DFT results

When CuOsF6 [P-1] (temperature: 300) is calculated with HSE06 hybrid DFT, the fractional four-phonon scattering rate Γ4/Γ_tot of heat-carrying phonons at room temperature from the HSE06 Boltzmann transport equation (BTE) is 20.5 % and the Λ50 at room temperature (phonon BTE, HSE06) is 16.2 nm.